Computed values

cubic Ru3Ta [#221] | DFT-PBE | volume of the unit cell (4 atoms) 59.11 Å³
MoPt2-type Pt2V [#71] | PET-OMat-S (machine-learned potential) | unit cell volume 88.21 Å³ | number of formula units Z 2
orthorhombic CsGaHg2Te4 [#23] | DFT (r2SCAN) | unit cell volume (Z = 2) 641.2 Å³
hexagonal BaIr2 [#191] | DFT-PBE | unit cell volume (3 atoms) 78.60 Å³
trigonal Mn2Te3 [#163] | DFT (r2SCAN) | unit cell volume 534.0 Å³ | number of atoms in the cell 20
Ge2AsS2 [C2/m] | r2SCAN+D4 | volume of the unit cell 480.2 Å³ | number of formula units Z 4
tetragonal NNbNiO [#129] | DFT (r2SCAN) | cell volume (Z = 2) 75.04 Å³
Mo3Sb2O14 [P-1] | DFT (r2SCAN) | volume of the conventional unit cell 533.1 Å³ | number of atoms in the cell 38
orthorhombic CuTi2V2 [#69] | DFT-PBEsol | volume of the conventional unit cell (20 atoms) 279.9 Å³
orthorhombic CuMoNi2 [#25] | revTPSS | conventional cell volume (Z = 1) 47.57 Å³
orthorhombic Ag5Ge [#38] | PET-MAD-S 1.6 (machine-learned potential) | unit-cell volume (Z = 2) 209.1 Å³
orthorhombic Ge2HfO8Sn [#65] | DFT (r2SCAN) | unit cell volume (24 atoms) 259.7 Å³ | volume per atom 10.82 Å³
tetragonal BaCa3OSb2 [#107] | DFT (r2SCAN) | volume of the conventional unit cell (14 atoms) 399.9 Å³
La2TiVO6 [P4/mmm] | DFT-PBE | unit cell volume (10 atoms) 121.8 Å³
monoclinic CuO5Sc3 [#12] | DFT (r2SCAN) | cell volume V (108 atoms) 1386 Å³
C54-Si2Ti | DFT-PBEsol | unit cell volume (24 atoms) 332.2 Å³ | volume per atom 13.84 Å³